When orthorhombic LiC(112)/orthorhombic Sr$_{2}$PdO$_{3}$(001) is calculated with r2SCAN+rVV10, the work per unit area to separate the interface into two free surfaces is 0.73 J/m^2, the shortest film–substrate distance is 1.89 Å and the dipole-induced potential shift at the interface is 1.24 eV.
We ran r2SCAN+rVV10 on orthorhombic MoO$_{3}$(100)/orthorhombic NaAlF$_{4}$(010) and found that its work per unit area to separate the interface into two free surfaces is 0.214 J/m^2, its shortest film–substrate distance is 2.47 Å and its dipole-induced potential shift at the interface is -0.0575 eV.
When P6/mmm MgB2(0001) on Pca21 ZrO2(100) is calculated with r2SCAN+rVV10 (remark: this method failed a lab check: work of separation), the work per unit area to separate the interface into two free surfaces is 1.63 J/m^2.
When Cmcm LaRh(010) on Pnnm InS(100) is calculated with r2SCAN+rVV10 (remark: this method failed a lab check: work of separation), the work per unit area to separate the interface into two free surfaces is 1.95 J/m^2.
When bcc Ta(100)/cubic FeNi$_{3}$(100) is calculated with r2SCAN+rVV10, the work per unit area to separate the interface into two free surfaces is 4.90 J/m^2, the shortest film–substrate distance is 2.37 Å and the contact potential difference Φ(Ta) − Φ(FeNi$_{3}$) is -0.33 eV.
We ran r2SCAN+rVV10 on Al$_{3}$Sc(111) on a rutile-type MgF$_{2}$(110) substrate (remark: this method failed a lab check: a work of adhesion's change between two substrates) and found that its reversible work per unit area to separate the interface into two free surfaces is 0.520 J/m^2, its work of adhesion (lesser of the work of separation and twice the metal surface energy) is 0.518 J/m^2 and its Young contact angle θ$_{Y}$ is 131 deg.
When orthorhombic GeS(001)/pyrochlore Ca$_{2}$Ta$_{2}$O$_{7}$(110) is calculated with r2SCAN+rVV10, the work per unit area to separate the interface into two free surfaces is 0.78 J/m^2, the shortest film–substrate distance is 1.80 Å and the dipole-induced potential shift at the interface is 0.58 eV.
We ran r2SCAN+rVV10 on P63/mmc MoTe2(0001) on Pbam PbZrO3(011) and found that its work per unit area to separate the interface into two free surfaces is 0.309 J/m^2, its shortest film–substrate distance is 3.04 Å and its dipole-induced potential shift at the interface is 0.0234 eV.
When CuAu(101) on a HfO$_{2}$(101) (tetragonal zirconia type) substrate is calculated with r2SCAN+rVV10 (remark: this method failed a lab check: a work of adhesion's change between two substrates), the reversible work per unit area to separate the interface into two free surfaces is 0.83 J/m^2, the work of adhesion (lesser of the work of separation and twice the metal surface energy) is 0.83 J/m^2 and the Young contact angle θ$_{Y}$ is 114 deg.
When hexagonal TaS$_{2}$(0001)/cubic BaO(100) is calculated with r2SCAN+rVV10 (remark: this method failed a lab check: work of separation), the work per unit area to separate the interface into two free surfaces is 0.719 J/m^2.
When Pb(001) on NbO(110) (niobium monoxide structure) is calculated with r2SCAN+rVV10, the reversible work per unit area to separate the interface into two free surfaces is 1.75 J/m^2, the work of adhesion (lesser of the work of separation and twice the metal surface energy) is 0.93 J/m^2, the Young contact angle θ$_{Y}$ is 0 deg and the separation between the metal and substrate slabs is 1.90 Å.
When I-42d AgAlS2(101) on I-42m Cu2CdGeSe4(001) is calculated with r2SCAN+rVV10, the work per unit area to separate the interface into two free surfaces is 0.50 J/m^2, the shortest film–substrate distance is 2.23 Å and the dipole-induced potential shift at the interface is 0.42 eV.
We ran r2SCAN+rVV10 on trigonal BaMg$_{2}$P$_{2}$(10$\bar{1}$1)/tetragonal AgGaSe$_{2}$(110) and found that its work per unit area to separate the interface into two free surfaces is 0.603 J/m^2, its shortest film–substrate distance is 2.36 Å and its dipole-induced potential shift at the interface is -1.86 eV.
When Zn(0001) on a Sr-terminated orthorhombic perovskite-type SrHfO$_{3}$(101) substrate is calculated with r2SCAN+rVV10 (remark: this method failed a lab check: a work of adhesion's change between two substrates), the reversible work per unit area to separate the interface into two free surfaces is 0.94 J/m^2, the work of adhesion (lesser of the work of separation and twice the metal surface energy) is 0.94 J/m^2 and the Young contact angle θ$_{Y}$ is 51 deg.
When Sr(001) on B-ended ZrB2(0001) (aluminium diboride structure) is calculated with r2SCAN+rVV10, the reversible work per unit area to separate the interface into two free surfaces is 3.16 J/m^2, the work of adhesion (lesser of the work of separation and twice the metal surface energy) is 0.84 J/m^2, the Young contact angle θ$_{Y}$ is 0 deg and the separation between the metal and substrate slabs is 2.18 Å.
We ran r2SCAN+rVV10 on orthorhombic BaSiO$_{3}$(001)/orthorhombic As$_{2}$SO$_{6}$(001) and found that its work per unit area to separate the interface into two free surfaces is 0.42 J/m^2, its shortest film–substrate distance is 2.17 Å and its dipole-induced potential shift at the interface is -1.35 eV.